Simulation summary

Compound & Symmetry & System & observed & Functional & Remark & Result \\
\hline
Mo2CoPtAl8 & R3 & -1.5% biaxial strain in the (10-10) plane & - & DFT-r2SCAN & - & c-axis lattice parameter 25.10 Å; calculated density 6.385 g cm⁻³; average nearest-neighbour interatomic distance 2.567 Å; shortest Al–X distance (X in the first shell) 2.482 Å; longest Al–neighbour distance in the first coordination sphere 2.957 Å; relative change in the (10$\bar{1}$0) interplanar spacing 1.219 % \\
CuLa$_{3}$Se$_{7}$Sn & P6$_{3}$ & -3% axial strain in the [11-20] direction & unstrained CuLa3Se7Sn (hexagonal, P63): a = 10.721, c = 6.277 Å, density 6.1208 g/cm³ (calculated from X-ray cell) & DFT-r2SCAN & - & c-axis lattice parameter 6.577 Å; calculated density 5.990 g cm⁻³; average nearest-neighbour interatomic distance 2.576 Å; shortest Sn–X distance (X in the first shell) 2.513 Å; longest Sn–neighbour distance in the first coordination sphere 2.545 Å; avg. transverse strain ε$_{T}$ 1.356 % \\
trigonal Sn$_{4}$S$_{6}$SeTe & No. 156 & - & - & r²SCAN+rVV10 & doubtful: two programs disagree under rev-vdW-DF2 & c-axis lattice parameter 24.44 Å \\
rhombohedral Sr$_{8}$SnPbO$_{12}$ (strontium tin lead oxide) & No. 148 & +1% uniaxial strain along [11-20] & - & DFT-r2SCAN & - & c-axis lattice parameter 12.10 Å; calculated density 5.780 g cm⁻³; average nearest-neighbour interatomic distance 2.292 Å; shortest Sr–X distance (X in the first shell) 2.481 Å; longest Sr–neighbour distance in the first coordination sphere 2.968 Å; avg. transverse strain ε$_{T}$ -0.276 % \\
rhombohedral ordered Sr$_{0.5}$Ca$_{0.5}$Br & No. 166 & -3% uniaxial strain along [1-100] & - & DFT-r2SCAN & - & c-axis lattice parameter 29.60 Å; calculated density 3.001 g cm⁻³; average nearest-neighbour interatomic distance 3.076 Å; shortest Br–X distance (X in the first shell) 3.038 Å; longest Br–neighbour distance in the first coordination sphere 3.193 Å; avg. transverse strain ε$_{T}$ 0.791 % \\
ScTiHf2Pd12 & I4/mmm & -1.5% uniaxial strain along [100] & - & DFT-r2SCAN & - & c-axis lattice parameter 15.93 Å; calculated density 11.65 g cm⁻³; average nearest-neighbour interatomic distance 2.745 Å; shortest Hf–X distance (X in the first shell) 2.757 Å; longest Hf–neighbour distance in the first coordination sphere 2.817 Å; avg. transverse strain ε$_{T}$ 0.428 % \\
rhombohedral Mn$_{2}$Ni$_{3}$ intermetallic & No. 166 & -1.2% biaxial strain in the (10-10) plane & - & DFT-PBEsol & - & c-axis lattice parameter 29.68 Å; calculated density 9.330 g cm⁻³; average nearest-neighbour interatomic distance 2.392 Å; shortest Mn–X distance (X in the first shell) 2.364 Å; longest Mn–neighbour distance in the first coordination sphere 2.451 Å; relative change in the (10$\bar{1}$0) interplanar spacing 0.993 % \\
Ta2MnPd9 & I4/mmm & +2.4% uniaxial strain along [100] & - & DFT-r2SCAN & not the ground state & c-axis lattice parameter 23.24 Å; calculated density 12.48 g cm⁻³; average nearest-neighbour interatomic distance 2.748 Å; shortest Pd–X distance (X in the first shell) 2.738 Å; longest Pd–neighbour distance in the first coordination sphere 2.867 Å; avg. transverse strain ε$_{T}$ -0.701 % \\
tetragonal La$_{2}$CoGa$_{8}$ intermetallic & No. 123 & -1% uniaxial strain along [100] & - & DFT-r2SCAN & - & c-axis lattice parameter 11.51 Å; calculated density 6.903 g cm⁻³; average nearest-neighbour interatomic distance 2.801 Å; shortest La–X distance (X in the first shell) 3.058 Å; longest La–neighbour distance in the first coordination sphere 3.471 Å; avg. transverse strain ε$_{T}$ 0.198 % \\
10H-carborundum & No. 156 & +1% biaxial strain in the (10-10) plane & unstrained SiC (10H, P3m1): a = 3.08, c = 25.18 Å; unstrained SiC (hexagonal, P63mc): density 3.2 g/cm³ (300 K) & DFT-r2SCAN & - & c-axis lattice parameter 25.43 Å; calculated density 3.168 g cm⁻³; average nearest-neighbour interatomic distance 1.888 Å; shortest Si–X distance (X in the first shell) 1.887 Å; longest Si–neighbour distance in the first coordination sphere 1.911 Å; relative change in the (10$\bar{1}$0) interplanar spacing -0.297 % \\